DFT results

Bi₂N (I4₁/amd, no. 141) by r2SCAN -> density of states within about 0.2 eV of the Fermi level 0.344 states/eV per atom
Li₂ZnGeO₄ (Pmn2₁, no. 31), mobile electrons by HSE06 + SOC -> Seebeck coefficient at 900 K (doping 1e+18 per cm³) -521 μV/K, Seebeck coefficient at 900 K (doping 1e+19 per cm³) -324 μV/K, Seebeck coefficient at 900 K (doping 1e+20 per cm³) -145 μV/K
Cs₂PdBrCl₅ (I4mm, no. 107) by r²SCAN+rVV10 -> mean electron mass 0.82 electron masses
Tl6CdF8 (R-3) by r2SCAN -> mean electron mass 1.10 electron masses
TiRh2 (Cmmm), +1% biaxial strain in the (001) plane by HISS -> density of states within about 0.2 eV of the Fermi level 0.427 states/eV per atom, energy relative to the unstrained cell 2.992 meV/atom, mean in-plane stress, positive in tension 3.455 GPa
CaCl₂(110) grown on FeBO₃(0001) by r²SCAN+rVV10 with HSE06 band edges -> valence offset (film less substrate) 0.79 eV, conduction offset (film less substrate) 4.11 eV
CrNi₉Ge₂ (P4/mmm, no. 123) by r2SCAN -> states at the Fermi level 0.64 per eV per atom
PbHfO₃/SrₓPb₁₋ₓHfO₃ (x = 0.5) heterojunction, coherently strained to (001)-oriented PbHfO₃ by a dielectric-dependent hybrid + SOC (remark: this method failed a lab check: barrier for electrons) -> electron barrier from the first layer into the second 0.841 eV
C₁₈H₁₈CuN₈O₁₆ (P1̄, no. 2) by HSE06 -> sizes of the largest moments within atomic spheres (Cu) 0.76 μB
RbScS2 (R-3m), holes by HSE06 + SOC -> Seebeck coefficient at 600 K (doping 1e+18 per cm³) 634 μV/K, Seebeck coefficient at 600 K (doping 1e+19 per cm³) 437 μV/K, Seebeck coefficient at 600 K (doping 1e+20 per cm³) 247 μV/K, Seebeck coefficient at 600 K (doping 1e+21 per cm³) 80 μV/K
LiAlSnSe₄ (I4̄, no. 82) by r²SCAN+rVV10 -> volume 26 Å³ per atom
CdLa₃O (Pm3̄m, no. 221) by SevenNet-l3i5 (machine-learned potential) -> longitudinal speed of sound in a polycrystal 3.541 km/s, transverse speed of sound in a polycrystal 1.649 km/s, elastic Debye temperature 183.6 K
Ti2Pd2GaBi (I-42d) by r²SCAN shifted to the HSE06 gap + SOC -> refractive index at long wavelengths 4.79, electronic permittivity 23.0, refractive index at 589 nm 4.63, birefringence at long wavelengths 0.016, birefringence at 589 nm 0.251, onset of direct absorption at 1 per μm 1.05 eV
Ba₆PtAgIn (P312, no. 149) by r2SCAN -> energy above hull 91 meV/atom, cohesive energy 2.95 eV/atom, density 4.53 g/cm³, formation energy with spin-orbit coupling -0.359 eV/atom
Sr₂CaP₂ (Ibam, no. 72), Eu_{Ca} by r²SCAN+rVV10 with HSE06 band edges -> transition level above valence band (+1/0) 0.38 eV, transition level below conduction band (+1/0) 1.58 eV
NiIrO₄ (I4₁md, no. 109) by r²SCAN+U -> site moments (Ni) 1.37 μB, site moments (Ir) -0.15 μB